1. Ca₂CoTiO₆ [No. 14]: r²SCAN+U formation energy relative to the convex hull 53 meV/atom, ρ 4.45 g cm⁻³
2. olivine lithium magnesium phosphate: r2SCAN meta-GGA formation energy relative to the convex hull 0.0 meV/atom, atomization energy per atom 5.35 eV/atom, ρ 3.01 g cm⁻³
3. calcium hexafluoroarsenate [No. 122]: r2SCAN meta-GGA formation energy relative to the convex hull 0.0 meV/atom, atomization energy per atom 3.94 eV/atom, ρ 2.94 g cm⁻³
4. Cs₂OsO₅ [No. 42]: r²SCAN+rVV10 formation energy relative to the convex hull 32 meV/atom, atomization energy per atom 4.56 eV/atom, ρ 4.84 g cm⁻³, SOC-corrected formation energy -1.510 eV/atom
5. Ra₂MnUO₆ [No. 225]: r²SCAN+U formation energy relative to the convex hull 0.0 meV/atom, ρ 8.83 g cm⁻³
6. KMn2O(HPO4)(PO4) [P21/m]: r²SCAN+U formation energy relative to the convex hull 0.0 meV/atom, ρ 3.24 g cm⁻³
7. Sr4MnTi3O12 [Im-3m]: r²SCAN+U formation energy relative to the convex hull 3 meV/atom, ρ 5.26 g cm⁻³
8. Tl₄UO₂(PO₄)₂ [No. 137]: r2SCAN meta-GGA formation energy relative to the convex hull 0.0 meV/atom, atomization energy per atom 5.06 eV/atom, ρ 7.11 g cm⁻³, SOC-corrected formation energy -2.143 eV/atom
9. Fr₂NaPmCl₆ [No. 225]: r²SCAN+rVV10 (remark: 4f levels left out) formation energy relative to the convex hull 0.0 meV/atom, ρ 4.33 g cm⁻³, SOC-corrected formation energy -2.492 eV/atom
10. PrWN₃ [No. 161]: r2SCAN meta-GGA (remark: 4f levels left out) formation energy relative to the convex hull 0.0 meV/atom, ρ 9.50 g cm⁻³, SOC-corrected formation energy -1.115 eV/atom
11. ZnFeSn₂O₆ [No. 1]: r²SCAN+U formation energy relative to the convex hull 42 meV/atom, ρ 6.51 g cm⁻³, SOC-corrected formation energy -1.765 eV/atom
12. Y₂MnN₃ [No. 71]: r2SCAN meta-GGA formation energy relative to the convex hull 28 meV/atom, atomization energy per atom 5.78 eV/atom, ρ 5.92 g cm⁻³
13. TlYGa2I6 [R3]: r²SCAN+rVV10 formation energy relative to the convex hull 103 meV/atom, atomization energy per atom 3.02 eV/atom, ρ 4.82 g cm⁻³, SOC-corrected formation energy -0.839 eV/atom
14. Rb₃NaCu₂Cl₈ [No. 12]: r²SCAN+rVV10 formation energy relative to the convex hull 74 meV/atom, atomization energy per atom 3.20 eV/atom, ρ 2.93 g cm⁻³
15. Al₂SiTe [No. 122]: r²SCAN+rVV10 formation energy relative to the convex hull 42 meV/atom, atomization energy per atom 3.88 eV/atom, ρ 3.32 g cm⁻³, SOC-corrected formation energy -0.174 eV/atom
16. Na₂Cu(CO₃)(SO₄) [No. 11]: r²SCAN+U formation energy relative to the convex hull 35 meV/atom, ρ 2.88 g cm⁻³
17. KMnSn3O8 [Cm]: r²SCAN+U formation energy relative to the convex hull 27 meV/atom, ρ 5.61 g cm⁻³, SOC-corrected formation energy -1.951 eV/atom
18. Y₃CoAlS₇ [No. 173]: r2SCAN meta-GGA formation energy relative to the convex hull 29 meV/atom, atomization energy per atom 5.28 eV/atom, ρ 3.91 g cm⁻³
19. Sr₂FeH₆ [No. 225]: r2SCAN meta-GGA formation energy relative to the convex hull 0.0 meV/atom, atomization energy per atom 3.05 eV/atom, ρ 3.88 g cm⁻³
20. CeCdPN [No. 166]: r2SCAN meta-GGA formation energy relative to the convex hull 84 meV/atom, atomization energy per atom 4.36 eV/atom, ρ 6.46 g cm⁻³
21. Na₃CeSb₃Se₈ [No. 166]: r²SCAN+rVV10 formation energy relative to the convex hull 55 meV/atom, atomization energy per atom 3.44 eV/atom, ρ 4.92 g cm⁻³, SOC-corrected formation energy -0.924 eV/atom
22. NaBeAsO4 [I-4]: r2SCAN meta-GGA formation energy relative to the convex hull 0.0 meV/atom, atomization energy per atom 4.81 eV/atom, ρ 3.37 g cm⁻³
23. Rb₂Cu(SO₄)₂·6H₂O [No. 14]: r2SCAN meta-GGA formation energy relative to the convex hull 0.0 meV/atom, atomization energy per atom 3.87 eV/atom, ρ 2.61 g cm⁻³ [measured: density = 2.57 g/cm³]
24. RbLaCu₂F₈ [No. 97]: r²SCAN+U formation energy relative to the convex hull 47 meV/atom, ρ 4.49 g cm⁻³